{"formula": "Sc2AuGa3", "sg": "P3m1", "xc": "OFR2", "cell volume per atom [A^3/atom]": 18}
{"formula": "Hg2Te2Se3S", "sg": "Cm", "case": "-0.75% biaxial strain in the (001) plane", "xc": "HSE06+D3(BJ)", "lowest zone-center optical phonon frequency (negative if imaginary) [cm-1]": -58.80}
{"formula": "hexagonal MnAs(10-10) on cubic ZnS(100)", "xc": "r²SCAN+rVV10", "remark": "this method failed a lab check: work of separation", "interfacial work of separation [J/m²]": 1.16}
{"formula": "Rb2KTlCl4", "sg": "P2/m", "xc": "LDA", "Θ_D (elastic) [K]": 172.9}
{"formula": "BiPdSbO6", "sg": "P-31c", "case": "holes", "xc": "HSE06 + spin-orbit coupling", "thermopower at 600 K for a doping level of 1e+18 cm⁻³ [μV K⁻¹]": 567, "thermopower at 600 K for a doping level of 1e+19 cm⁻³ [μV K⁻¹]": 375, "thermopower at 600 K for a doping level of 1e+20 cm⁻³ [μV K⁻¹]": 225, "thermopower at 600 K for a doping level of 1e+21 cm⁻³ [μV K⁻¹]": 119}
{"formula": "FePt5", "sg": "Amm2", "xc": "r²SCAN", "D(E_F) [per eV per atom]": 0.84}
{"formula": "Pm-3m SrTiO3(100) on P63/mmc WS2(0001)", "xc": "r²SCAN+rVV10", "interfacial work of separation [J/m²]": 0.47, "shortest nearest-neighbor distance across the interface [Å]": 2.83, "interfacial dipole [eV]": 0.24}
{"formula": "AgMnPuO6", "sg": "P-31c", "xc": "r²SCAN", "effective density of states at the valence band edge at 300 K [cm⁻³]": 5e+19, "energy separation to the next valence band of the same spin [eV]": 0.00, "separation of the valence-band edges of the two spin channels [eV]": 0.50}
{"formula": "β-copper(II) selenide", "xc": "r²SCAN", "optical dielectric constant (real part, 633 nm)": 7.5, "imaginary part of the dielectric function at 633 nm": 7.9}
{"formula": "MgHgSe2", "sg": "Cm", "xc": "r²SCAN+rVV10 and r²SCAN", "remark": "signs depend on the cell's orientation", "piezoelectric modulus e31 [C/m2]": -0.12, "piezoelectric modulus e32 [C/m2]": 0.30, "piezoelectric modulus e33 [C/m2]": -0.17, "piezoelectric modulus e35 [C/m2]": 0.18}
{"formula": "B8O", "sg": "Pm", "case": "calculated at 600 K", "xc": "r²SCAN", "cubic anharmonic force as a percentage of the harmonic force at classical thermal displacements": 16, "percentage contribution of four-phonon processes to the scattering of heat-carrying phonons": 3, "coherences' conductivity κ_C as a percentage of total lattice thermal conductivity": 2}
{"formula": "Tm3O4Cl", "sg": "Cmcm", "xc": "r²SCAN", "CBM effective mass [m_0]": 0.46}
{"formula": "Pt2FeNi2Si2", "sg": "C2/m", "xc": "r²SCAN+rVV10", "remark": "doubtful: it includes the strain energy of another functional's geometry", "formation energy per atom [eV/atom]": -0.4}
{"formula": "HZO", "sg": "Cmmm", "xc": "r²SCAN", "Raman shift of the strongest line [cm-1]": 613, "percent area of the most intense Raman band": 46, "scattering efficiency per unit path length and solid angle of the strongest Raman peak [×10⁻⁹ per cm per sr]": 210, "total Raman scattering efficiency [×10⁻⁹ per cm per sr]": 460, "average electronic permittivity ε_el": 4.52}
{"formula": "Ba2CaLaSe4", "sg": "P2/m", "xc": "r²SCAN+rVV10", "remark": "metallic, and in good metals electrons carry most of the heat", "B/G": 1.75, "compressional wave velocity [km s⁻¹]": 4.20, "transverse wave speed c_T [km s⁻¹]": 2.39, "Debye velocity [km s⁻¹]": 2.66, "Debye temp. [K]": 252, "κ_ph,min [W/m-K]": 0.51}
{"formula": "Na2TlFeO4", "sg": "P2/m", "xc": "HSE", "maximum absolute local magnetic moment on Fe (atomic-sphere integration) [μB]": 4.08, "maximum absolute local magnetic moment on O (atomic-sphere integration) [μB]": 0.20}
{"formula": "Cd0.125Mg0.875S0.9375Se0.0625/Al0.1875Ga0.8125As0.75P0.25 heterojunction (substrate: GaAs(110))", "xc": "HSE06 + spin-orbit coupling", "remark": "this method failed a lab check: barrier for electrons", "conduction band lineup (Al0.1875Ga0.8125As0.75P0.25 measured from Cd0.125Mg0.875S0.9375Se0.0625) [eV]": -0.131}
{"formula": "sodium indate", "sg": "R-3m", "xc": "r²SCAN0", "cell volume per atom [A^3/atom]": 12}
{"formula": "NbNi6Cu", "sg": "P-6m2", "xc": "r²SCAN", "Cu quadrupolar coupling constant C_Q (absolute value) [MHz]": 5.59, "position of the highest-frequency peak in the copper NQR spectrum [MHz]": 2.80}
{"formula": "cubic Pt(111) on orthorhombic CaNb2O4(010)", "xc": "r²SCAN+rVV10", "remark": "this method failed a lab check: work of separation", "interfacial work of separation [J/m²]": 1.69}
{"formula": "Hg3STe2", "sg": "C2", "xc": "r²SCAN", "lowest zone-center optical phonon frequency (negative if imaginary) [cm-1]": 27.19}
{"formula": "C11H14N2O3", "sg": "P1", "xc": "r²SCAN+rVV10", "energy above the hull (EAH) [meV per atom]": 236, "E_coh per atom [eV/atom]": 4.73, "calculated density [g/cm^3]": 1.34}
{"formula": "Al2(CN2)3", "sg": "R-3c", "case": "beryllium atom occupying an aluminum lattice site (BeAl)", "xc": "r²SCAN with HSE06 band edges", "remark": "further charges may be stable", "E_ZPL (electron capture, initial charge 0) [eV]": 2.74, "reorganisation energy λ for electron capture by a centre of charge 0 [eV]": 0.77, "mean phonon energy ħω for electron capture at q = 0 [meV]": 83, "classical ΔE_b for nonradiative electron capture at charge 0 [eV]": 1.27, "luminescence band maximum for radiative capture of an electron by the defect with charge 0 [eV]": 1.98, "emission bandwidth at 300 K for electron capture by a center of charge 0 [eV]": 0.62}
{"formula": "EuNiZnAl2", "sg": "I4mm", "xc": "PBEsol+SOC", "density of states N(E) averaged over approximately E_F ± 0.2 eV [states/eV per atom]": 1.361, "highest spin moment of any atom [μB]": 6.398, "maximum on-site orbital magnetic moment (absolute value) [μB]": 0.536}
{"formula": "ZnGaAsS", "sg": "R3m", "xc": "HSE06 with spin-orbit coupling where it matters, over all directions", "CBM effective mass [m_0]": 0.15}
{"formula": "Y4Ni3C5", "sg": "C2/m", "xc": "r²SCAN", "Y 4d partial density of states at the Fermi level per eV per Y atom": 0.60, "Ni 3d partial density of states at the Fermi level per eV per Ni atom": 0.46, "C 2p partial density of states at the Fermi level per eV per C atom": 0.21}
{"formula": "Zr3Ga2", "sg": "P4/mbm", "xc": "r²SCAN", "bare Drude plasma energy [eV]": 2.30, "minimum principal-axis bare plasma energy ħω_p,min [eV]": 2.08, "energy of the lowest-lying plasmon [eV]": 16.07, "total solar absorptance of an opaque surface [%]": 46, "light transmittance τ_v of a 10 nm layer [%]": 36, "bandwidth of hyperbolic dispersion [eV]": 0.00}
{"formula": "Ba2Mg(BO3)2(01-15)", "sg": "R-3m", "case": "terminated by O over 2 O", "xc": "r²SCAN", "surface relaxation Δz of the outer O atoms (relative to the slab center, outward positive) [Å]": -0.03}
{"formula": "Sr2Al7Si", "sg": "P-4m2", "xc": "r²SCAN", "D(E_F) [per eV per atom]": 0.24}
{"formula": "Rh2CuAl3(110)", "sg": "P4/mmm", "case": "slab thickness = 8.3 Å", "xc": "HSE", "theoretical energy gap [eV]": 0.0}
{"formula": "Ra2LuMoO6", "sg": "Immm", "xc": "r²SCAN+U", "principal component of the electric field gradient at the molybdenum site [×10²¹ V/m²]": 13.6, "(V_xx − V_yy)/V_zz at the Mo site": 0.47, "Mo quadrupolar coupling constant C_Q (absolute value) [MHz]": 7.23, "position of the highest-frequency peak in the molybdenum NQR spectrum [MHz]": 2.08}
{"formula": "Co5Ir3", "sg": "Cmmm", "xc": "r²SCAN", "volume magnetization μ_0M [T]": 1.47, "spin polarization at the Fermi level [%]": -52}